LiTl5Ag4S10 (space group I-4), temperature: 300, doping: 20 / a constant relaxation time in r2SCAN with spin-orbit coupling / S (n-type, 10²⁰ cm⁻³, 300 K, constant τ) -25 μV/K / p-type Seebeck coefficient S (CRTA, p = 10²⁰ cm⁻³, T = 300 K) 196 μV/K